Computed values

## Al2P4S13 (space group No. 2)
r2SCAN+rVV10 results
elastic stiffness C45: -1.6 GPa
elastic stiffness C46: 7.7 GPa
elastic stiffness C56: -1.9 GPa

## La2Mg4PtAu (space group No. 38)
r2SCAN results
elastic stiffness C44: 26.2 GPa
elastic stiffness C55: 30.7 GPa
elastic stiffness C66: 49.1 GPa

## BiAl(BO3)2 (space group No. 5)
r2SCAN results
elastic stiffness C11: 137 GPa
elastic stiffness C12: 34.2 GPa
elastic stiffness C13: 54.2 GPa
elastic stiffness C22: 23.9 GPa
elastic stiffness C23: -0.6 GPa
elastic stiffness C33: 89.6 GPa

## TiNi4Ge (space group C2/m)
r2SCAN results
elastic stiffness C46: -30.4 GPa

## HfZr2NiRh2Al3 (space group No. 38)
r2SCAN results
elastic stiffness C11: 189 GPa
elastic stiffness C12: 144 GPa
elastic stiffness C13: 141 GPa
elastic stiffness C22: 236 GPa
elastic stiffness C23: 97.9 GPa
elastic stiffness C33: 237 GPa

## Ti5VCo6 (space group Immm)
r2SCAN results
elastic stiffness C44: 93.7 GPa
elastic stiffness C55: 82.6 GPa
elastic stiffness C66: 91.0 GPa

## Sc4GeAs2Se (space group No. 10)
r2SCAN results
elastic stiffness C46: 16.3 GPa

## Y2Ag2Te3Se (space group No. 8)
r2SCAN+rVV10 results
elastic stiffness C11: 98.9 GPa
elastic stiffness C12: 17.1 GPa
elastic stiffness C13: 37.6 GPa
elastic stiffness C22: 92.9 GPa
elastic stiffness C23: 42.5 GPa
elastic stiffness C33: 68.5 GPa

## La2CoRu (space group No. 11)
r2SCAN results
elastic stiffness C44: 6.2 GPa
elastic stiffness C55: 17.0 GPa
elastic stiffness C66: 14.2 GPa
elastic stiffness C15: 9.3 GPa
elastic stiffness C25: -1.0 GPa
elastic stiffness C35: 1.3 GPa

## Na2AgInF6 (space group No. 146)
r2SCAN results
elastic stiffness C11: 74.3 GPa
elastic stiffness C12: 47.0 GPa
elastic stiffness C13: 35.8 GPa
elastic stiffness C33: 52.9 GPa
elastic stiffness C44: 14.4 GPa
elastic stiffness C14: 0.7 GPa

## Sr5Au2Bi5 (space group No. 12)
r2SCAN+rVV10 results
elastic stiffness C11: 81.2 GPa
elastic stiffness C12: 25.7 GPa
elastic stiffness C13: 28.7 GPa
elastic stiffness C22: 66.3 GPa
elastic stiffness C23: 33.7 GPa
elastic stiffness C33: 49.9 GPa

## Y6P5S (space group No. 12)
r2SCAN results
elastic stiffness C11: 175 GPa
elastic stiffness C12: 43.8 GPa
elastic stiffness C13: 56.7 GPa
elastic stiffness C22: 176 GPa
elastic stiffness C23: 56.9 GPa
elastic stiffness C33: 162 GPa

## Ag2MnSb2S6 (space group No. 12)
r2SCAN results
elastic stiffness C11: 107 GPa
elastic stiffness C12: 36.7 GPa
elastic stiffness C13: 38.1 GPa
elastic stiffness C22: 107 GPa
elastic stiffness C23: 37.3 GPa
elastic stiffness C33: 81.4 GPa

## LaNi4Ge (space group Cmmm)
r2SCAN results
elastic stiffness C11: 211 GPa
elastic stiffness C12: 94.9 GPa
elastic stiffness C13: 108 GPa
elastic stiffness C22: 206 GPa
elastic stiffness C23: 113 GPa
elastic stiffness C33: 251 GPa

## SrAg10Al2 (space group Fmmm)
r2SCAN results
elastic stiffness C44: 43.4 GPa
elastic stiffness C55: 23.5 GPa
elastic stiffness C66: 15.7 GPa

## C26H32Cl2N4NiO2 (space group No. 2)
r2SCAN+rVV10 results
elastic stiffness C45: 0.3 GPa
elastic stiffness C46: -0.4 GPa
elastic stiffness C56: 0.0 GPa

## Sc4SnGeN2 (space group P-6m2)
r2SCAN results
elastic stiffness C11: 235 GPa
elastic stiffness C12: 67.1 GPa
elastic stiffness C13: 66.1 GPa
elastic stiffness C33: 246 GPa
elastic stiffness C44: 82.6 GPa

## Sn2SeS3 (space group No. 31)
r2SCAN+rVV10 results
elastic stiffness C44: 8.9 GPa
elastic stiffness C55: 8.8 GPa
elastic stiffness C66: 46.7 GPa

## MgNiPdAl (space group F-43m)
r2SCAN results
elastic stiffness C11: 164 GPa
elastic stiffness C12: 121 GPa
elastic stiffness C44: 82.0 GPa

## ZrTiGa2 (space group No. 123)
r2SCAN results
elastic stiffness C11: 173 GPa
elastic stiffness C12: 82.4 GPa
elastic stiffness C13: 79.0 GPa
elastic stiffness C33: 189 GPa
elastic stiffness C44: 101 GPa
elastic stiffness C66: 69.7 GPa

## BaB2O3(OH)2 (space group No. 13)
r2SCAN results
elastic stiffness C44: 37.4 GPa
elastic stiffness C55: 48.4 GPa
elastic stiffness C66: 36.3 GPa
elastic stiffness C15: -3.4 GPa
elastic stiffness C25: -12.8 GPa
elastic stiffness C35: 3.6 GPa

## yttrium oxycarbonate (space group No. 63)
r2SCAN results
elastic stiffness C11: 192 GPa
elastic stiffness C12: 107 GPa
elastic stiffness C13: 89.5 GPa
elastic stiffness C22: 179 GPa
elastic stiffness C23: 110 GPa
elastic stiffness C33: 282 GPa

## chromium metaphosphate (space group No. 14)
r2SCAN+U results
elastic stiffness C46: 0.9 GPa

## BaPtV2O8 (space group No. 12)
r2SCAN results
elastic stiffness C44: 36.0 GPa
elastic stiffness C55: 26.5 GPa
elastic stiffness C66: 26.7 GPa
elastic stiffness C15: -14.1 GPa
elastic stiffness C25: -12.3 GPa
elastic stiffness C35: -11.3 GPa